DFT results

Task: estimate the r2SCAN meta-GGA result for Heusler ScPd2Ga.
Answer: bulk modulus 142 GPa

Task: estimate the r2SCAN meta-GGA result for pyrochlore Mn2Sc2O7.
Answer: bulk modulus 230 GPa